Simulation summary

With HSE06 + spin-orbit coupling, we obtain for hole transport in tetragonal Ga₂SiTe [I4̄2d] a highest power factor normalised by the relaxation time at 300 K with a Seebeck coefficient of magnitude no less than 100 microvolts per K of 5.7 ×10¹⁰ W/(m K² s), a highest power factor normalised by the relaxation time at 600 K with a Seebeck coefficient of magnitude no less than 100 microvolts per K of 22 ×10¹⁰ W/(m K² s) and a highest power factor normalised by the relaxation time at 900 K with a Seebeck coefficient of magnitude no less than 100 microvolts per K of 51 ×10¹⁰ W/(m K² s).
With r2SCAN + spin-orbit coupling, we obtain for hole transport in hexagonal AuPrGe [P6₃mc] (remark: The undoped crystal's own electrons and holes change the coefficient by 10 μV/K or more up to 10²¹ per cm³ at 300 K, up to 10²¹ at 600 K and up to 10²¹ at 900 K, and the second set's often at heavier doping and lower temperature too. Those values, of which some even have their sign reversed, hang on the overlap, and on giving electrons and holes the same relaxation time. r2SCAN can close a real gap. In the DFT code and without spin-orbit coupling, HSE06 gives these bands no gap) a (PF/τ)_max (600 K) of 0.019 ×10¹⁰ W/(m K² s) and a (PF/τ)_max (900 K) of 0.030 ×10¹⁰ W/(m K² s).
With r2SCAN + spin-orbit coupling, we obtain for hole transport in orthorhombic ordered Sn₀.₂₅Ge₀.₇₅Te [Pmn2₁] (remark: The undoped crystal's own electrons and holes change the coefficient by 10 μV/K or more up to 10¹⁸ per cm³ at 600 K and up to 10¹⁹ at 900 K, and the second set's often at heavier doping and lower temperature too. Those values hang on the gap, and on giving electrons and holes the same relaxation time. r2SCAN usually makes a gap too narrow. HSE06 gives these bands a gap of 0.64 eV) a (PF/τ)_max (300 K) of 21 ×10¹⁰ W/(m K² s), a (PF/τ)_max (600 K) of 62 ×10¹⁰ W/(m K² s) and a (PF/τ)_max (900 K) of 94 ×10¹⁰ W/(m K² s).
Calculations on electrons in ZnInGaTe2Se2 [C2] with HSE06 + spin-orbit coupling yield a (PF/τ)_max (300 K) of 3.6 ×10¹⁰ W/(m K² s), a (PF/τ)_max (600 K) of 10 ×10¹⁰ W/(m K² s) and a (PF/τ)_max (900 K) of 20 ×10¹⁰ W/(m K² s).
Calculations on holes in SrCa2F6 [I4/mmm] with r2SCAN + spin-orbit coupling yield a (PF/τ)_max (300 K) of 34 ×10¹⁰ W/(m K² s), a (PF/τ)_max (600 K) of 50 ×10¹⁰ W/(m K² s) and a (PF/τ)_max (900 K) of 54 ×10¹⁰ W/(m K² s).
With r2SCAN + spin-orbit coupling, we obtain for hole transport in cubic Cr₃Nb₃C [Fd3̄m] (remark: The undoped crystal's own electrons and holes change the coefficient by 10 μV/K or more up to 10²¹ per cm³ at 300 K, up to 10²¹ at 600 K and up to 10²¹ at 900 K, and the second set's often at heavier doping and lower temperature too. Those values, of which some even have their sign reversed, hang on the overlap, and on giving electrons and holes the same relaxation time. r2SCAN can close a real gap. HSE06 gives these bands no gap) a (PF/τ)_max (300 K) of 1.1 ×10¹⁰ W/(m K² s) and a (PF/τ)_max (600 K) of 0.20 ×10¹⁰ W/(m K² s).
With r2SCAN + spin-orbit coupling, we obtain for n-type conduction in chalcopyrite lithium indium ditelluride a (PF/τ)_max (300 K) of 11 ×10¹⁰ W/(m K² s), a (PF/τ)_max (600 K) of 31 ×10¹⁰ W/(m K² s) and a (PF/τ)_max (900 K) of 47 ×10¹⁰ W/(m K² s).
With r2SCAN + spin-orbit coupling, we obtain for electrons in AgIn2AsTe2 [I-4m2] (remark: The undoped crystal's own electrons and holes change the coefficient by 10 μV/K or more up to 10¹⁸ per cm³ at 600 K and up to 10¹⁹ at 900 K, and the second set's often at heavier doping and lower temperature too. Those values hang on the gap, and on giving electrons and holes the same relaxation time. r2SCAN usually makes a gap too narrow. HSE06 gives these bands a gap of 0.34 eV) a highest power factor normalised by the relaxation time at 300 K with a Seebeck coefficient of magnitude no less than 100 microvolts per K of 0.43 ×10¹⁰ W/(m K² s) and a highest power factor normalised by the relaxation time at 600 K with a Seebeck coefficient of magnitude no less than 100 microvolts per K of 1.5 ×10¹⁰ W/(m K² s).
Calculations on holes in Pt2TeSe3 [C2/m] with HSE06 + spin-orbit coupling yield a (PF/τ)_max (300 K) of 9.4 ×10¹⁰ W/(m K² s), a (PF/τ)_max (600 K) of 19 ×10¹⁰ W/(m K² s) and a (PF/τ)_max (900 K) of 24 ×10¹⁰ W/(m K² s).
With r2SCAN + spin-orbit coupling, we obtain for hole transport in rhombohedral K₃B₁₂H₁₂Br [R3̄m] a (PF/τ)_max (300 K) of 9.8 ×10¹⁰ W/(m K² s), a (PF/τ)_max (600 K) of 9.8 ×10¹⁰ W/(m K² s) and a (PF/τ)_max (900 K) of 8.9 ×10¹⁰ W/(m K² s).
With HSE06 + spin-orbit coupling, we obtain for electrons in BeGeN2 [Pna21] a (PF/τ)_max (300 K) of 2.5 ×10¹⁰ W/(m K² s), a (PF/τ)_max (600 K) of 7.3 ×10¹⁰ W/(m K² s) and a (PF/τ)_max (900 K) of 22 ×10¹⁰ W/(m K² s).
Calculations on n-type conduction in tetragonal CuAg₂PSe₄ [I4̄] with HSE06 + spin-orbit coupling yield a highest power factor normalised by the relaxation time at 300 K with a Seebeck coefficient of magnitude no less than 100 microvolts per K of 1.4 ×10¹⁰ W/(m K² s) and a highest power factor normalised by the relaxation time at 600 K with a Seebeck coefficient of magnitude no less than 100 microvolts per K of 4.0 ×10¹⁰ W/(m K² s).
Calculations on n-type conduction in monoclinic Pt₂CuS₄ [P2/m] with r2SCAN + spin-orbit coupling (remark: The undoped crystal's own electrons and holes change the coefficient by 10 μV/K or more up to 10¹⁹ per cm³ at 600 K and up to 10²⁰ at 900 K, and the second set's often at heavier doping and lower temperature too. Those values hang on the gap, and on giving electrons and holes the same relaxation time. r2SCAN usually makes a gap too narrow. HSE06 gives these bands a gap of 0.98 eV) yield a (PF/τ)_max (300 K) of 15 ×10¹⁰ W/(m K² s), a (PF/τ)_max (600 K) of 42 ×10¹⁰ W/(m K² s) and a (PF/τ)_max (900 K) of 65 ×10¹⁰ W/(m K² s).
Calculations on n-type conduction in monoclinic CuC₄ONH₇Cl [C2/m] with r2SCAN + spin-orbit coupling yield a (PF/τ)_max (300 K) of 7.8 ×10¹⁰ W/(m K² s), a (PF/τ)_max (600 K) of 11 ×10¹⁰ W/(m K² s) and a (PF/τ)_max (900 K) of 11 ×10¹⁰ W/(m K² s).
Calculations on n-type conduction in orthorhombic GaSr₃P₃ [Cmce] with r2SCAN + spin-orbit coupling (remark: The undoped crystal's own electrons and holes change the coefficient by 10 μV/K or more up to 10¹⁸ per cm³ at 900 K, and the second set's often at heavier doping and lower temperature too. Those values hang on the gap, and on giving electrons and holes the same relaxation time. r2SCAN usually makes a gap too narrow. HSE06 gives these bands a gap of 1.37 eV) yield a highest power factor normalised by the relaxation time at 300 K with a Seebeck coefficient of magnitude no less than 100 microvolts per K of 2.9 ×10¹⁰ W/(m K² s) and a highest power factor normalised by the relaxation time at 600 K with a Seebeck coefficient of magnitude no less than 100 microvolts per K of 9.1 ×10¹⁰ W/(m K² s).
With HSE06 + spin-orbit coupling, we obtain for n-type conduction in monoclinic AlAuAg₂F₆ [C2/m] a (PF/τ)_max (300 K) of 10 ×10¹⁰ W/(m K² s), a (PF/τ)_max (600 K) of 26 ×10¹⁰ W/(m K² s) and a (PF/τ)_max (900 K) of 40 ×10¹⁰ W/(m K² s).
With HSE06 + spin-orbit coupling, we obtain for hole transport in rhombohedral ordered Hf₀.₇₅Zr₀.₂₅S₂ [R3̄m] a (PF/τ)_max (300 K) of 16 ×10¹⁰ W/(m K² s), a (PF/τ)_max (600 K) of 37 ×10¹⁰ W/(m K² s) and a (PF/τ)_max (900 K) of 61 ×10¹⁰ W/(m K² s).
With r2SCAN + spin-orbit coupling, we obtain for hole transport in tetragonal cesium octafluororhenate(VII) [P4/nmm] (remark: The holes are so heavy that they may hop rather than move in bands, which the calculation assumes) a (PF/τ)_max (300 K) of 2.2 ×10¹⁰ W/(m K² s), a (PF/τ)_max (600 K) of 1.3 ×10¹⁰ W/(m K² s) and a (PF/τ)_max (900 K) of 1.0 ×10¹⁰ W/(m K² s).
With r2SCAN + spin-orbit coupling, we obtain for n-type conduction in monoclinic NbLi₂O₃ [C2/m] (remark: The undoped crystal's own electrons and holes change the coefficient by 10 μV/K or more up to 10¹⁸ per cm³ at 600 K and up to 10¹⁹ at 900 K, and the second set's often at heavier doping and lower temperature too. Those values hang on the gap, and on giving electrons and holes the same relaxation time. r2SCAN usually makes a gap too narrow. HSE06 gives these bands a gap of 1.64 eV) a (PF/τ)_max (300 K) of 11 ×10¹⁰ W/(m K² s), a (PF/τ)_max (600 K) of 21 ×10¹⁰ W/(m K² s) and a (PF/τ)_max (900 K) of 26 ×10¹⁰ W/(m K² s).
Calculations on n-type conduction in gallium monophosphide with r2SCAN + spin-orbit coupling yield a (PF/τ)_max (300 K) of 22 ×10¹⁰ W/(m K² s), a (PF/τ)_max (600 K) of 77 ×10¹⁰ W/(m K² s) and a (PF/τ)_max (900 K) of 150 ×10¹⁰ W/(m K² s).
With r2SCAN + spin-orbit coupling, we obtain for n-type conduction in monoclinic Na₂P₂S₆ [P2₁/m] a (PF/τ)_max (300 K) of 8.4 ×10¹⁰ W/(m K² s).
With r2SCAN + spin-orbit coupling, we obtain for hole transport in kesterite SnBeCu₂Se₄ (remark: The undoped crystal's own electrons and holes change the coefficient by 10 μV/K or more up to 10¹⁸ per cm³ at 600 K and up to 10¹⁹ at 900 K, and the second set's often at heavier doping and lower temperature too. Those values, of which some even have their sign reversed, hang on the gap, and on giving electrons and holes the same relaxation time. r2SCAN usually makes a gap too narrow. HSE06 gives these bands a gap of 1.12 eV) a highest power factor normalised by the relaxation time at 300 K with a Seebeck coefficient of magnitude no less than 100 microvolts per K of 15 ×10¹⁰ W/(m K² s).
With r2SCAN + spin-orbit coupling, we obtain for n-type conduction in trigonal AlY₂F₉ [P3̄m1] a (PF/τ)_max (300 K) of 3.3 ×10¹⁰ W/(m K² s), a (PF/τ)_max (600 K) of 9.7 ×10¹⁰ W/(m K² s) and a (PF/τ)_max (900 K) of 17 ×10¹⁰ W/(m K² s).
Calculations on hole transport in trigonal ordered Cd₀.₅Zn₀.₅Te [P3m1] with r2SCAN + spin-orbit coupling yield a (PF/τ)_max (300 K) of 4.3 ×10¹⁰ W/(m K² s), a (PF/τ)_max (600 K) of 14 ×10¹⁰ W/(m K² s) and a (PF/τ)_max (900 K) of 24 ×10¹⁰ W/(m K² s).
With r2SCAN + spin-orbit coupling, we obtain for hole transport in monoclinic HfCu₂Te₃ [C2/m] (remark: The undoped crystal's own electrons and holes change the coefficient by 10 μV/K or more up to 10¹⁹ per cm³ at 300 K, up to 10¹⁹ at 600 K and up to 10²⁰ at 900 K, and the second set's often at heavier doping and lower temperature too. Those values, of which some even have their sign reversed, hang on the gap, and on giving electrons and holes the same relaxation time. r2SCAN usually makes a gap too narrow. HSE06 gives these bands a gap of 0.41 eV) a highest power factor normalised by the relaxation time at 600 K with a Seebeck coefficient of magnitude no less than 100 microvolts per K of 7.3 ×10¹⁰ W/(m K² s) and a highest power factor normalised by the relaxation time at 900 K with a Seebeck coefficient of magnitude no less than 100 microvolts per K of 14 ×10¹⁰ W/(m K² s).
Calculations on n-type conduction in orthorhombic GaBiCaB₂O₇ [Cmm2] with HSE06 + spin-orbit coupling yield a (PF/τ)_max (300 K) of 5.7 ×10¹⁰ W/(m K² s), a (PF/τ)_max (600 K) of 9.3 ×10¹⁰ W/(m K² s) and a (PF/τ)_max (900 K) of 9.0 ×10¹⁰ W/(m K² s).
Calculations on electrons in ZnGaAlSe4 [I-4] with r2SCAN + spin-orbit coupling yield a (PF/τ)_max (300 K) of 3.8 ×10¹⁰ W/(m K² s), a (PF/τ)_max (600 K) of 14 ×10¹⁰ W/(m K² s) and a (PF/τ)_max (900 K) of 28 ×10¹⁰ W/(m K² s).
With HSE06 + spin-orbit coupling, we obtain for hole transport in tetragonal Sn₂TlBr₅ [I4/mcm] a (PF/τ)_max (300 K) of 17 ×10¹⁰ W/(m K² s), a (PF/τ)_max (600 K) of 26 ×10¹⁰ W/(m K² s) and a (PF/τ)_max (900 K) of 31 ×10¹⁰ W/(m K² s).
With HSE06 + spin-orbit coupling, we obtain for holes in 3R-MoSe2 [R3m] a (PF/τ)_max (300 K) of 7.1 ×10¹⁰ W/(m K² s), a (PF/τ)_max (600 K) of 22 ×10¹⁰ W/(m K² s) and a (PF/τ)_max (900 K) of 41 ×10¹⁰ W/(m K² s).
With r2SCAN + spin-orbit coupling, we obtain for electrons in SrZr(PO4)2 [P-1] (remark: The electrons are so heavy that they may hop rather than move in bands, which the calculation assumes) a (PF/τ)_max (300 K) of 7.4 ×10¹⁰ W/(m K² s), a (PF/τ)_max (600 K) of 10 ×10¹⁰ W/(m K² s) and a (PF/τ)_max (900 K) of 9.4 ×10¹⁰ W/(m K² s).
With HSE06 + spin-orbit coupling, we obtain for electrons in Cd4Te2SeS [I-42m] a (PF/τ)_max (300 K) of 1.3 ×10¹⁰ W/(m K² s), a (PF/τ)_max (600 K) of 3.7 ×10¹⁰ W/(m K² s) and a (PF/τ)_max (900 K) of 6.7 ×10¹⁰ W/(m K² s).
Calculations on hole transport in chalcopyrite In₀.₅Al₀.₅As [I4̄2d] with HSE06 + spin-orbit coupling yield a (PF/τ)_max (300 K) of 8.7 ×10¹⁰ W/(m K² s), a (PF/τ)_max (600 K) of 32 ×10¹⁰ W/(m K² s) and a (PF/τ)_max (900 K) of 62 ×10¹⁰ W/(m K² s).